formula & symmetry & method & remark & result \\
\hline
PaBa$_2$Rb$_3$Te$_6$ & C2/m & r2SCAN+rVV10 & - & mean Bader charge (Rb) 0.79 e; mean Bader charge (Ba) 1.40 e; mean Bader charge (Pa) 1.97 e; mean Bader charge (Te) -1.19 e \\
junction between CdSSe (Se fraction 0.875) and InPSb (Sb fraction 0.4375), coherently strained to (110)-oriented GaSb & - & HSE06 + spin-orbit coupling & this method failed a lab check: barrier for electrons & electron barrier from the first layer into the second 0.205 eV \\